Compound  Space group  Functional  Energy separation between the two highest valence bands [eV]
PaTiO<sub>4</sub>Cl  C2/m  r2SCAN meta-GGA  0.08
Ba<sub>5</sub>Ge<sub>2</sub>N<sub>6</sub>  C2/c  r2SCAN meta-GGA  0.00
KIn(SeO3)2  Pnma  r2SCAN meta-GGA  0.00